Calculated properties

r2SCAN gives neutral Vac_Hf (site 2 of 2) in Hf4VC5 (R-3m) (30-atom supercell) a density of electronic states g(E) within roughly 0.4 eV on either side of the Fermi level of 0.248 states/eV per atom.
HSE06 gives Pb_Sn in Fe3SnC (Pm-3m) (1/8 substitution) a density of electronic states g(E) within roughly 0.4 eV on either side of the Fermi level of 0.299 states/eV per atom, a spin polarization ratio near the Fermi energy of -72.73 %, a net spin magnetization integrated over the cell of 68.69 μB and a largest local magnetic moment (spin contribution) of 2.938 μB.
r²SCAN+rVV10 gives neutral V_Ge (next to 1 Ni and 6 Pt) in RuPt4NiGe4 (Amm2) (30-atom supercell) a density of electronic states g(E) within roughly 0.4 eV on either side of the Fermi level of 0.413 states/eV per atom.
r²SCAN+SOC gives I_Te (site 1 of 2) in Y6GeTe3Se2 (C2/m) (1/9 substitution) a density of electronic states g(E) within roughly 0.4 eV on either side of the Fermi level of 0.397 states/eV per atom.
N12 gives Ta_Ca (next to 6 Ge) in CaInGe (P63/mmc) (x_Ta = 25%) a density of electronic states g(E) within roughly 0.4 eV on either side of the Fermi level of 0.548 states/eV per atom.
GFN1-xTB (tight binding) predicts that TiSe (P-6m2) has a density of electronic states g(E) within roughly 0.4 eV on either side of the Fermi level of 3.571 states/eV per atom.
HSE03 predicts that ordered W0.875Mo0.125N (P2) has a density of electronic states g(E) within roughly 0.4 eV on either side of the Fermi level of 0.446 states/eV per atom.
r²SCAN+rVV10 gives Ti2PdAl8 (P4/mmm) a density of electronic states g(E) within roughly 0.4 eV on either side of the Fermi level of 0.453 states/eV per atom.